DFT results

At the Boltzmann equation in PET-MAD, on a structure that the potential relaxed and DFT didn't level, Hf5N4Se4 in P2/m, #10 (temperature: 300) shows a τ_4ph⁻¹/τ_tot⁻¹ for heat-carrying phonons at T = 300 K (machine-learned potential, Boltzmann equation) of 4 % and a mean free path above which phonons carry half of the heat at 300 K (Boltzmann transport, machine-learned potential) of 37.3 nm.